Computed values

- LaWN3 in Pm: PBEsol average distance from the La site to its 6 nearest neighbors 2.664 Å